Calculated properties

[DFT-r2SCAN] YTaN2O in Pmc21: cell volume = 126.0 Å³, number of atoms in the cell = 10
[r²SCAN+rVV10] corundum-type Mg₄Ta₂O₉: cell volume (30 atoms) = 320.4 Å³
[DFT-PBE] CoNi₄Al₅ in P4/m, no. 83: cell volume (Z = 1) = 120.2 Å³
[DFT-PBE] Zn₄S₅F₃ in Imm2, no. 44: cell volume = 465.5 Å³, number of atoms in the cell = 24
[DFT-HSE06] SnPN₃ in P2₁, no. 4: volume of the unit cell (Z = 2) = 136.3 Å³
[PET-OMat-S (machine-learned potential)] rhombohedral perovskite potassium niobate: cell volume V (hexagonal axes, 15 atoms) = 205.5 Å³, volume per atom = 13.70 Å³
[DFT-r2SCAN] Sc₂NiPtGa₄ in Amm2, no. 38: conventional cell volume = 258.2 Å³, number of formula units Z = 2
[PET-MAD-S 1.6 (machine-learned potential)] Zr₂S in P3̄m1, no. 164: volume of the unit cell (3 atoms) = 60.95 Å³